Crystal, Symmetry, Method, Result
RaMg2Bi2, P-3m1, r²SCAN+rVV10, electron mass (in the ab plane) 0.078 m_e; electron mass (along c) 0.065 m_e
La3Au8In3, Immm, r²SCAN, volume 22.9 Å³/atom